With DD-RSH-CAM, we obtain for a missing O atom ($\mathrm{V_{O}}$) in Hf1 O4 Ti1 (P-1, triclinic) (2i Wyckoff site with reduced coordinates (0.29, 0.04, 0.38)) (remark: further charges may be stable) a transition level above valence band (+2/+1) of 3.82 eV, a transition level below conduction band (+2/+1) of 2.24 eV and a transition level above valence band (+1/0) of 4.64 eV. Calculations on amorphous Si92Mg8 oxide with r2SCAN+rVV10 (remark: a learned potential made the glass; the cells have voids) yield a harmonic heat capacity (500 K) of 0.976 J/(g K) and a harmonic heat capacity (600 K) of 1.04 J/(g K). With r2SCAN, we obtain for CrCo2Pt (P4/mmm) a sizes of spin moments (with spin-orbit coupling, Cr) of 3.04 μB, a sizes of spin moments (with spin-orbit coupling, Co) of 1.65 μB and a net spin moment (with spin-orbit coupling) of 0.12 μB per formula unit. Calculations on Ni1 Pd6 V1 (P4/mmm, tetragonal) with r2SCAN yield a largest spin moment within a sphere of 1.52 μB. With r2SCAN+rVV10, we obtain for Br4 Cu1 In1 Xe1 (P-3, trigonal) a calculated least direct gap of 1.34 eV. Calculations on O7 P2 V1 (P2$_{1}$, monoclinic) (at T = 300 K) with r2SCAN+U yield a frequency below which heat is carried in 100 nm grains (50%) of 93 cm-1 and a frequency below which heat is carried in 100 nm grains (90%) of 308 cm-1. Calculations on Nb2 Ta3 Ti1 (Cmmm, orthorhombic) with r2SCAN yield a states at Fermi level with spin-orbit coupling of 1.35 per eV per atom and a cohesive energy with spin-orbit coupling of 6.62 eV/atom. Calculations on Al1 Na1 Se2 (I-42d, tetragonal) (-1.6% strain applied along the [110] axis) with r2SCAN yield a mean electron mass of 0.24 electron masses. With r2SCAN, we obtain for LaRhF6 (Fm-3m) a strongest infrared line of 503 cm-1, a strongest infrared line's intensity of 2780 km/mol, a total infrared intensity of 3269 km/mol and a highest polar longitudinal frequency of 621 cm-1. With r2SCAN, we obtain for GaAlB2P4 (Amm2) a lowest optical phonon at the zone centre (negative if imaginary) of 113.8 cm⁻¹, a mean lattice thermal conductivity at 300 K of 64.67 W/(m K) and a mean lattice thermal conductivity at 300 K with a single isotope of each element of 68.41 W/(m K). Calculations on the (111) facet of La1 O9 V3 (P2$_{1}$/m, monoclinic) (outermost layer half a plane of O, subsurface half a plane of O, half a plane of O and O, from the bulk band edges) with r2SCAN yield a surface electron affinity of 5.4 eV. Calculations on palmierite-type Ba$_{3}$V$_{2}$O$_{8}$ with r2SCAN+D3 (remark: without LO-TO splitting) yield a top optical phonon of 876 cm⁻¹. With PBEsol, we obtain for Cu6 Pb1 (R-3m, rhombohedral) a calculated band gap of 0.0 eV. Calculations on Cs1 I3 Rb2 (P-3m1, trigonal) with LDA yield a volume of 47 Å³ per atom. Calculations on C$_{6}$H$_{8}$Al$_{2}$O$_{4}$ (P-1, triclinic) (+2% strain applied along the [001] axis) with G0W0+BSE yield a binding energy of the lowest direct exciton of 1.380 eV, an energy of the lowest bright exciton of 4.415 eV and a refractive index at 589 nm with excitons of 1.773. Calculations on Ge2 Nb1 Sc2 Ta1 (P-4m2, tetragonal) with r2SCAN yield a volume of 19 Å³ per atom.